{"formula": "PdCuIn2Sn4", "sg": "P2/m", "xc": "PET-OMat-S (machine-learned potential)", "unit-cell volume (Z = 1) [Å³]": 199.4}
{"formula": "Zn5CdO6", "sg": "P3m1", "xc": "DFT-PBE", "unit-cell volume (Z = 1) [Å³]": 156.1}
{"formula": "cotunnite HfO2", "sg": "Pnma", "xc": "DFT-r2SCAN", "unit-cell volume [Å³]": 118.9, "number of atoms in the cell": 12, "volume per atom [Å³]": 9.910}
{"formula": "rock-salt LuS", "sg": "Fm-3m", "xc": "r²SCAN+rVV10", "unit-cell volume [Å³]": 152.1, "number of atoms in the cell": 8}
{"formula": "Ni2TiSn", "sg": "Fm-3m", "xc": "DFT-PBEsol", "unit-cell volume (16 atoms) [Å³]": 220.2, "volume per atom [Å³]": 13.76}
{"formula": "WTiS2Te2", "sg": "P3m1", "xc": "r²SCAN+D3(BJ)-ATM", "unit-cell volume (6 atoms) [Å³]": 135.3}
{"formula": "CuGa3O5", "sg": "C2/m", "xc": "r²SCAN+U+rVV10", "unit-cell volume [Å³]": 387.7, "number of formula units Z": 4}
{"formula": "Zn3Mn", "sg": "P4/mmm", "xc": "DFT-PBE", "unit-cell volume [Å³]": 55.09, "number of formula units Z": 1}
{"formula": "Mn2HoPN", "sg": "Cmcm", "xc": "DFT-r2SCAN", "unit-cell volume [Å³]": 275.0, "number of formula units Z": 4, "volume per atom [Å³]": 13.75}
{"formula": "Am2Fr5S4ICl8", "sg": "Immm", "xc": "r²SCAN+rVV10", "unit-cell volume [Å³]": 1403, "number of atoms in the cell": 40, "volume per atom [Å³]": 35.08}
{"formula": "Li2GeTeO6", "sg": "R3", "xc": "DFT-r2SCAN", "unit-cell volume (hexagonal axes, 30 atoms) [Å³]": 311.4}
{"formula": "MnSnMoO6", "sg": "P42nm", "xc": "r²SCAN+U", "unit-cell volume [Å³]": 201.4, "number of formula units Z": 2}